LDA run on VSnPt2S8 in P3m1, No. 156 finished: N(E) within ~0.4 eV of EF = 0.287 states/eV per atom, DOS spin polarization near EF = 60.31 %, maximum atom-resolved spin moment = 1.229 Bohr magnetons
r²SCAN+SOC run on Ti6Nb2VZn3 in Cmmm, +2.4% biaxial strain in the (001) plane finished: N(E) within ~0.4 eV of EF = 1.275 states/eV per atom, strain energy Es = 7.998 meV per atom, average in-plane stress (tensile positive) = 3.199 GPa
PBEsol run on NpSb2 (110) surface in Cmce, No. 64, film 8.6 angstroms in thickness finished: N(E) within ~0.4 eV of EF = 2.423 states/eV per atom, DOS spin polarization near EF = 81.62 %, maximum atom-resolved spin moment = 3.696 Bohr magnetons
r2SCAN run on Ta2Zr2In2AlGa in P4mm, No. 99, 1/1 superlattice finished: N(E) within ~0.4 eV of EF = 0.449 states/eV per atom
vdW-DF3-opt1 run on Pt2Ni2Cu2Al9 in P-3m1, neutral Ni vacancy, 45-atom cell finished: N(E) within ~0.4 eV of EF = 0.234 states/eV per atom
AM05 run on BaRhF6 in R-3m, No. 166, point defect O_F, dopant: O, 8.33% finished: N(E) within ~0.4 eV of EF = 0.599 states/eV per atom, DOS spin polarization near EF = -32.40 %, total spin magnetic moment of the cell = 1.332 Bohr magnetons, maximum atom-resolved spin moment = 0.544 Bohr magnetons
HSE06+D3(BJ) run on TaV2SnS8 in P2/m, No. 10, point defect Al_V (site 2 of 2), 1/4 substitution finished: N(E) within ~0.4 eV of EF = 0.231 states/eV per atom, DOS spin polarization near EF = 62.18 %, total spin magnetic moment of the cell = 4.014 Bohr magnetons, maximum atom-resolved spin moment = 1.785 Bohr magnetons
rVV10 run on 6R-TaS2, point defect Ge_S (site 3 of 4), 1/16 substitution finished: N(E) within ~0.4 eV of EF = 0.542 states/eV per atom
PBEsol run on Pt3Al in I4/mcm, Ga substituting for Al, 1 in 8 finished: N(E) within ~0.4 eV of EF = 0.520 states/eV per atom
r2SCAN run on rutile IrO2, point defect Ru_Ir, 1/8 substitution finished: N(E) within ~0.4 eV of EF = 0.471 states/eV per atom
HSE06 run on MoRu2Si in P4/mmm, No. 123 finished: N(E) within ~0.4 eV of EF = 0.419 states/eV per atom
r²SCAN+SOC run on Nb2Ge in I4/mcm, No. 140, point defect Zr_Nb, 1/16 substitution finished: N(E) within ~0.4 eV of EF = 0.656 states/eV per atom
HSE06 run on Nb6WPd in I4/mmm, No. 139, point defect Ti_Nb (next to 12 Nb, 1 Pd and 1 W), 1/24 substitution finished: N(E) within ~0.4 eV of EF = 0.633 states/eV per atom
HSE12s run on CaAg5F8 in I-4, Cl substituting for F (2-fold site), 1 in 16 finished: N(E) within ~0.4 eV of EF = 0.219 states/eV per atom
r2SCAN run on AgAuCu4 in C2/m, No. 12, 2/2 superlattice finished: N(E) within ~0.4 eV of EF = 0.272 states/eV per atom
LAK run on V4Si3Ge in R3, No. 146 finished: N(E) within ~0.4 eV of EF = 0.516 states/eV per atom
PBEsol run on ScInAl2Sb4 in P3m1, No. 156, 1/1 superlattice finished: N(E) within ~0.4 eV of EF = 0.377 states/eV per atom
PBEsol run on ScNiGa4 in P2_1/m, No. 11, point defect In_Ga (2-fold site), 1/16 substitution finished: N(E) within ~0.4 eV of EF = 0.314 states/eV per atom
rSCAN run on Ga2Al6P6BiSb in Cm, No. 8, external pressure of 1 GPa (remark: doubtful: the average over energy may be far from the value at the Fermi level itself, and can even change the other way) finished: N(E) within ~0.4 eV of EF = 0.080 states/eV per atom
r2SCAN run on Ti2Ni9Sb in P4/mmm, No. 123, neutral point defect B_i, 48-atom host supercell finished: N(E) within ~0.4 eV of EF = 0.478 states/eV per atom
BLYP run on Ag4SiGeSe6 in Cm, No. 8, in the unit cell of Ag4SiGeS6 finished: N(E) within ~0.4 eV of EF = 0.092 states/eV per atom
r2SCAN run on L12 VRh3, point defect Mo_V, 1/8 substitution finished: N(E) within ~0.4 eV of EF = 0.686 states/eV per atom
r2SCAN run on Hf5ZnSb3 in P63/mcm, In substituting for Sb, 16.7% In finished: N(E) within ~0.4 eV of EF = 0.470 states/eV per atom
r2SCAN run on Co2Ru4Ni6Cu3 in C2/m, -2.25% uniaxial strain along [010], other dimensions held finished: N(E) within ~0.4 eV of EF = 0.925 states/eV per atom, DOS spin polarization near EF = -29.21 %, maximum atom-resolved spin moment = 1.633 Bohr magnetons